At the DFT (PBEsol) level, the neutral Vac(As) defect (next to 6 Hf) in trigonal ZrHfSbAs (space group P3̄m1, #164) (relative to the pure elements, supercell of 32 atoms) shows a formation energy of 4.31 eV.

According to DFT (PBEsol), a neutral Ba vacancy (next to 12 Ba and 2 Mg) in Ba8Mg (space group I4/mmm) (27-atom cell, Mg-rich) has a formation energy of 1.14 eV.

According to DFT (r2SCAN), the neutral Vac(Ti) defect in cubic Ti₄C₃N (space group Pm3̄m, #221) (Wyckoff 3c, x = 0, y = 0.5, z = 0.5, titanium-rich) has a formation energy of 6.93 eV.

At the MACE-MPA-0 (machine-learned potential) level, the neutral Ni(Pt) defect (next to 1 Ge, 4 Ni, 4 Pt and 4 Si) in tetragonal Ni₂Pt₂GeSi (space group P4mm, #99) (relative to the pure elements, supercell of 24 atoms) shows a formation energy of 0.48 eV.

At the hybrid DFT (HSE06) level, the neutral Vac(Zn) defect (next to 4 Ni, 9 Zn and 1 Zr) in monoclinic Zn₇Ni₅Zr (space group C2, #5) (relative to the pure elements, supercell of 26 atoms) (remark: doubtful: it includes the strain energy of another functional's geometry) shows a formation energy of 1.29 eV.

At the PET-OMat-S (machine-learned potential) level, the neutral Cuᵢ defect in trigonal Pt₅SSe₄Te₅ (space group P3m1, #156) (relative to the pure elements, supercell of 45 atoms) (remark: doubtful: it includes the strain energy of another functional's geometry) shows a formation energy of 1.02 eV.

At the r2SCAN+D3(BJ)+SOC level, a neutral Mg vacancy (site 2 of 2) in Mg3Pt12Bi (space group P4/mmm) (32-atom cell, from the pure elements) (remark: doubtful: it includes the strain energy of another functional's geometry) shows a formation energy of 3.66 eV.

According to DFT (PBEsol), the neutral Wᵢ defect in monoclinic MoW₄S₇Se₃ (space group Cm, #8) (relative to the pure elements, supercell of 30 atoms) (remark: doubtful: it includes the strain energy of another functional's geometry) has a formation energy of 4.12 eV.

At the MACE-MPA-0 (machine-learned potential) level, a neutral Pt-on-Cu antisite (next to 7 Cu and 5 Pt) in Pt3NiCu4 (space group Amm2) (32-atom cell, from the pure elements) shows a formation energy of 0.22 eV.

At the optB88-vdW level, the neutral Vac(C) defect (next to 6 Ta) in monoclinic MoTa₂Zr₂C₅ (space group C2/m, #12) (relative to the pure elements, supercell of 30 atoms) (remark: doubtful: it includes the strain energy of another functional's geometry) shows a formation energy of 0.74 eV.

At the r2SCAN+U level, a neutral Mo vacancy in LiMoO2 (space group Pmmn) (Mo-rich) shows a formation energy of 1.80 eV.

At the r2SCAN+rVV10 level, the neutral Vac(S) defect in 1T-HfS₂ (in the sulfur-rich limit) shows a formation energy of 4.19 eV.

At the DFT (r2SCAN) level, the neutral Vac(Al) defect in B33 AlZr (in the aluminum-rich limit) shows a formation energy of 2.90 eV.

According to r2SCAN+rVV10, the neutral Vac(Se) defect in rhombohedral AlCdAsSe (space group R3m, #160) (in the selenium-rich limit) has a formation energy of 2.65 eV.

According to r2SCAN+rVV10, the neutral Vac(Ge) defect in trigonal Ge₅As₂Te₈ (space group P3̄m1, #164) (Wyckoff position 2d (1/3, 2/3, 0.74), Ge-rich conditions) (remark: Another defect let the crystal relax to a form that is 7 meV per atom lower, so the crystal is unstable at 0 K, and these numbers are for the undistorted form) has a formation energy of -0.38 eV.

At the r2SCAN+rVV10 level, a neutral Br vacancy in Li2PdBr6 (space group P-31m) (27-atom cell, from the pure elements) shows a formation energy of 1.33 eV.